According to r2SCAN+rVV10, Pb₇Br₂Cl₁₂ [P6̄, no. 174] has a unit cell volume of 557.1 Å³ and a number of atoms in the cell of 21.
At the r²SCAN level, NaCeSe₂ [R3̄m, no. 166] shows a volume of the unit cell (hexagonal axes, Z = 3) of 335.4 Å³.
At the r2SCAN+rVV10 level, NaSrSb [P6₃/mmc, no. 194] shows a volume of the unit cell of 184.7 Å³ and a number of formula units Z of 2.
According to r²SCAN, V5Si3 [I4/mcm] has a unit cell volume of 410.9 Å³, a number of atoms in the cell of 32 and a volume per atom of 12.84 Å³.